DFT results

Calculations on CaLa2Ir (space group R3m) with r²SCAN yield a heat of formation of -0.5 eV per atom. With r²SCAN, we obtain for Co2ZnSn (space group Fm-3m) a bare intraband plasma frequency ħω_p of 4.45 eV, an energy of the lowest plasmon mode of 18.23 eV, a solar energy absorption of an opaque layer of 49 %, a VLT (10 nm film) of 30 % and a mean interband ε″ (800–2500 nm) of 21. Calculations on Hf0.6La0.4O1.54N0.17 on top of GaN with r2SCAN with hybrid band edges (remark: a learned potential made the glass) yield a valence band offset (hole barrier) of 0.0330 eV. Calculations on AgIn(BF4)2 (space group P-3) with r²SCAN yield a 4d-projected electron count per Ag site in the occupied bands of 10, a DOS-weighted average of E − E_VBM over occupied Ag 4d states of -0.43 eV, a 5s-projected electron count per In site in the occupied bands of 1.9, a DOS-weighted average of E − E_VBM over occupied In 5s states of -0.75 eV, a 5p-projected electron count per In site in the occupied bands of 0.3 and a DOS-weighted average of E − E_VBM over occupied In 5p states of -4.43 eV.